compound & space group & theory & result \\
\hline
tetragonal AlSr3HO4 & I4/mcm & r2SCAN & density 4.65 g/cm³; energy above competing phases -24 meV/atom; cohesive energy 5.28 eV/atom \\
cubic ZrGd3SbAs3 & Pm-3m & r2SCAN & density 7.46 g/cm³; energy above competing phases 135 meV/atom; cohesive energy 5.02 eV/atom; states at Fermi level 0.25 per eV per atom \\
CuIn2PN4 & I-4 & r2SCAN & density 6.41 g/cm³; cohesive energy 4.07 eV/atom; states at Fermi level 0.022 per eV per atom \\
monoclinic SbBO3 & Pc & rev-vdW-DF2 & density 4.40 g/cm³; energy above competing phases 66 meV/atom \\
tetragonal Tl4Sm2Na3 & I4/mmm & r2SCAN & density 7.84 g/cm³; energy above competing phases 34 meV/atom; states at Fermi level 0.48 per eV per atom \\
monoclinic SiOS & Pm & r2SCAN & density 2.07 g/cm³; energy above competing phases 37 meV/atom; cohesive energy 5.34 eV/atom \\
orthorhombic Nb2MgO5 & Cmcm & PBEsol & density 4.84 g/cm³; states at Fermi level 0.22 per eV per atom \\
cubic VCs3Te4 & I-43m & r2SCAN & density 4.16 g/cm³; cohesive energy 2.92 eV/atom \\